First-principles data

At the PBEsol level, FeNiB (Ima2) shows a cell volume (12 atoms) of 104.3 Å³.
According to r2SCAN+rVV10, BaIn$_2$Te$_2$Se$_2$ (Cccm) has a unit cell volume (28 atoms) of 972.4 Å³ and a volume per atom of 34.73 Å³.
According to SevenNet-0 (machine-learned potential), VW$_3$Ge$_4$Si$_4$ (Imm2) has a volume of the conventional unit cell of 343.7 Å³ and a number of formula units Z of 2.
At the PBEsol level, WMoIrRh (Pmmm) shows a unit-cell volume of 57.94 Å³, a number of atoms in the cell of 4 and a volume per atom of 14.49 Å³.